Calculated properties

We ran r²SCAN on the (001) surface of Ge5Si (C2/m) (10.2 Å film, hydrogen-capped) and found that its surface electron affinity is 3.35 eV.

When MnSiSm (P4/nmm) is calculated with HSE06, the density of states within about 0.2 eV of the Fermi energy is 0.468 states/eV per atom, the spin polarization near the Fermi level is 12.69 % and the max. atomic spin moment m_s is 5.869 μ_B.

We ran r²SCAN on C₃S₆Ta₆Y (C2/m) and found that its ΔH_f is -1.23 eV atom⁻¹.

We ran r²SCAN+D3(BJ) on AuGaSiSe4 (I-4) and found that its calculated lowest direct bandgap is 1.580 eV.

We ran r²SCAN+rVV10 with HSE06 band edges on a Csᵢ center in CsOH·3H₂O (P2₁/c) (in the growth limit that most favours this defect) and found that its formation energy ΔE_f with the Fermi level at the center of the bandgap is 1.45 eV.

When FeLa₂MgO₆ (C2/m) (at 6 GPa) is calculated with r²SCAN (remark: doubtful: the run may have ended in a false, metastable or unconverged electronic or spin state), the density of states within about 0.2 eV of the Fermi energy is 0.406 states/eV per atom and the spin polarization near the Fermi level is -100 %.

When Cu₄Ge₄Zr₃ (Immm) is calculated with r²SCAN, the D(E_F) is 0.44 per eV per atom.

When Ni₉Sc₅Si₇ (P6̄) is calculated with r²SCAN, the elastic constant C11 is 245 GPa, the elastic constant C12 is 103 GPa, the elastic constant C13 is 112 GPa, the elastic constant C33 is 246 GPa and the elastic constant C44 is 108 GPa.